## Ga5Al3TeSe7 in P3m1
PET-OMat-S+D3(BJ) (machine-learned potential) results
volume of the conventional unit cell: 402.6 Å³
number of formula units Z: 1